Simulation summary

| compound | symmetry | theory | remark | θ_D from elastic constants [K] |
|---|---|---|---|---|
| monoclinic LuS2TeY | C2, monoclinic | PET-OMat-S (machine-learned potential) | - | 230.8 |
| hexagonal BeSTe2Zn2 | P6_3mc, hexagonal | PBEsol | - | 281.0 |
| Ru7Co | Fm-3m | PBEsol | doubtful | 575.5 |
| 1T-platinum ditelluride | - | PBEsol | - | 222.1 |